Computed values

GGA-PBE predicts that NaO4V2 [C2/m] has a volume of the unit cell of 164.1 Å³ and a number of atoms in the cell of 14.
GGA-PBEsol gives BaSrTe2 [R3m] a conventional cell volume (hexagonal axes) of 467.1 Å³ and a number of formula units Z of 3.
r2SCAN meta-GGA predicts that Ga3Mn5 [Cmmm] has a cell volume (Z = 2) of 226.6 Å³.
r²SCAN+SOC gives VZnHgGa [Pmmm] a conventional cell volume of 62.22 Å³ and a number of formula units Z of 1.